Compound, Space group, Case, Method, Remark, Result
Na₂HgZnAs₂, "P2₁/m, monoclinic", -, r2SCAN+rVV10, -, magnetic moment per atom 0.00 μB/atom
Ga₄B₂As₃Sb₃, "P3m1, trigonal", +1% (0001) biaxial strain, N12, -, lowest Γ-point phonon frequency excluding acoustic modes (imaginary reported as negative) 36.98 cm^-1
Sr₇Al₁₀, "R3̄m, rhombohedral", -, r²SCAN, -, real relative permittivity (n² − k²) at 633 nm -0.57; imaginary permittivity ε″ at 633 nm 21
MgPt₃B, "R3̄m, rhombohedral", -, r²SCAN, -, absorption cross section per unit volume of a small sphere in water from 400 to 700 nm 15 μm²/μm³; absorption cross section per unit volume of a small sphere in water from 700 to 1350 nm 4.9 μm²/μm³
Zr₃PtO, "Cmcm, orthorhombic", -, r²SCAN, -, real relative permittivity (n² − k²) at 633 nm 1.1; imaginary permittivity ε″ at 633 nm 24
Sr4CaO5, I4/m, electrons, HSE06 with spin–orbit coupling, -, absolute Seebeck coefficient S(T = 900 K) at doping level N = 1e+18 cm⁻³ -659 uV/K; absolute Seebeck coefficient S(T = 900 K) at doping level N = 1e+19 cm⁻³ -461 uV/K; absolute Seebeck coefficient S(T = 900 K) at doping level N = 1e+20 cm⁻³ -266 uV/K; absolute Seebeck coefficient S(T = 900 K) at doping level N = 1e+21 cm⁻³ -95 uV/K
Hf2InN, R-3m, -, WC, doubtful: it includes the strain energy of another functional's geometry, ΔH_f -1.22 eV atom⁻¹
Au2Zn, Cmcm, -, r²SCAN, -, plasma frequency ω_p 7.49 eV; rms Fermi velocity ⟨v_F²⟩^(1/2) 12.5 ×10⁵ m/s; product of electrical resistivity ρ and carrier mean free path λ 11.2 ×10⁻¹⁶ Ω m²; minimum plasma frequency 6.84 eV; highest plasma frequency ω_p in any direction 7.93 eV; product of bulk resistivity and mean free path (ρ_0λ) along the optimal axis 10.1 ×10⁻¹⁶ Ω m²
ZnInRhO₄, "Imma, orthorhombic", T/K = 600, r²SCAN, -, wavenumber below which modes carry 50% of the heat in a polycrystal with 100 nm grains 78 cm^-1; wavenumber below which modes carry 90% of the heat in a polycrystal with 100 nm grains 216 cm^-1
MgSnO2, Pmm2, "sheet, 1 layer", HISS, doubtful, VBM depth below vacuum 5.27 eV
Ca₃Pd₄Al₂, "C2/m, monoclinic", -, r²SCAN, -, volume per atom 21.2 Å³ per atom
Fe3Ni2Pd, Cmmm, -, r²SCAN, -, elastic stiffness constant C44 107 GPa; elastic stiffness constant C55 107 GPa; elastic stiffness constant C66 135 GPa
BaPtZnSn₂, "P4/nmm, tetragonal", -, r²SCAN, -, average Bader volume of Ba 26.4 Å3; average Bader volume of Pt 27.7 Å3; average Bader volume of Zn 20.0 Å3; average Bader volume of Sn 25.1 Å3
In₂GaF₅, "I4mm, tetragonal", -, r2SCAN+rVV10 shifted to the HSE06 gap, -, refractive index at 589 nm (E ⊥ c) 1.92; refractive index along the c axis at 589 nm 1.83
Tl₂CuVS₄, "Fddd, orthorhombic", -, r2SCAN+rVV10, -, EFG V_zz (V) 0.61 ×10²¹ V/m²; quadrupole asymmetry parameter for vanadium 0.74; V NQCC (absolute value) 0.768 MHz; position of the highest-frequency peak in the vanadium NQR spectrum 0.155 MHz; EFG V_zz (S) 3.92 ×10²¹ V/m²; quadrupole asymmetry parameter for sulfur 0.05
PbCd₃Se₂S₂, "C2, monoclinic", applied [001]–[010] shear of +1.5%, GGA-PBEsol, -, ε_s 11.7
Cs₃LiU₂S₆, "C2/m, monoclinic", -, r2SCAN+rVV10, -, normalized first moment of the occupied S 3p projected density of states about E_F -3.06 eV
HfNi₂Te₃, "C2/m, monoclinic", "(001) facet, d_slab = 7.1 Å", r2SCAN+rVV10, -, theoretical band-gap energy 0.00 eV
Mn₃FeV₂Al₂, "Fmmm, orthorhombic", -, AM05, doubtful: it includes the strain energy of another functional's geometry, ΔH_f -0.31 eV atom⁻¹
Ag₃CuCl₈, "C2/m, monoclinic", -, r2SCAN+U+rVV10, -, ρ_calc 3.98 g/cc
petedunnite (CaZnSi₂O₆), -, "substitutional lithium on the zinc site, in the growth environment that most promotes this defect", r2SCAN with HSE06 band edges, further charges may be stable, formation energy for E_F in the middle of the band gap 0.10 eV
V2RuN, R3m, -, r²SCAN, "metallic, and in good metals electrons carry most of the heat", K/G 2.18; longitudinal sound velocity 7.57 km s⁻¹; v_t 4.04 km s⁻¹; average elastic wave velocity v_m 4.51 km s⁻¹; Debye temperature θ_D 602 K; minimum lattice contribution to the thermal conductivity 1.7 W/(m·K)
W2Mo2Si7Ge, I4mm, -, r²SCAN, -, unit-cell edge length a 4.556 angstrom; c 15.71 angstrom; ρ_calc 8.438 g/cc; mean NN distance 2.591 angstrom
Ca₂RuSnN, "P4/mmm, tetragonal", -, r²SCAN, -, N(E_F) including spin-orbit coupling 0.45 per eV per atom
HfZr2Se6, P-31m, -, r2SCAN with spin–orbit coupling, -, electronic band gap at the r2SCAN+SOC level 0.53 eV
melt-quenched amorphous O₀.₆₆₆₇Hf₀.₃₃₃₃, -, "substitutional boron on the hafnium site, ⟨…⟩ over sites", HSE, this method failed its lab check; a learned potential made the glass; the carrier often lies away from the defect, (0/−1) CTL above the VBM 1.12 eV; (0/−1) CTL below the CBM 4.50 eV
GdCuO₂, "P6₃/mmc, hexagonal", "(101̄1) facet, terminated by half a layer of Gd over O, from the bulk band edges", r²SCAN, -, surface electron affinity (EA) 0.52 eV
trigonal SnS₂(0001) on a hexagonal MoTe₂(0001) substrate, -, -, r2SCAN+rVV10, -, work of separation W_sep 0.30 J m⁻²; shortest nearest-neighbour distance across the interface 3.86 angstrom; interfacial dipole 0.27 eV
Zn₄P₆ON₁₂, "I4̄3m, cubic", -, r²SCAN, -, "largest squared electromechanical coupling factor for thickness-shear vibration 0.1 %; maximum e_31,f of a clamped film 0.09 C m⁻²; maximum thin-film energy harvesting figure of merit 0.1 GPa"
tetragonal ZnF₂(100) on a C-type Pr₂O₃(110) substrate, -, -, r2SCAN+rVV10, -, work of separation W_sep 1.42 J m⁻²; shortest nearest-neighbour distance across the interface 1.89 angstrom; interfacial dipole 2.85 eV
ZrMoCN, "R3m, rhombohedral", -, r²SCAN, -, unit-cell edge length a 3.183 angstrom; c 15.51 angstrom; ρ_calc 7.806 g/cc; mean NN distance 2.213 angstrom; shortest Zr–X distance (X in the first shell) 2.272 angstrom; maximum first-shell bond length around zirconium 2.272 angstrom
Ca₂MnTiO₆, "I4/m, tetragonal", -, r2SCAN+U, -, hull distance 13 meV/atom; ρ_calc 4.31 g/cc